Within HSE06, the (101) surface of Ba2TaO5 in Pnma (ending in 2 O over Ba, from the bulk band edges) is found to have an E$_{vac}$ − E$_{VBM}$ of 6.23 eV.